{"compound": "triclinic NiSeO2", "space_group": "No. 1", "method": "r2SCAN+U", "energy above hull (E_hull) [meV/atom]": 320, "ρ [g/cm³]": 4.88}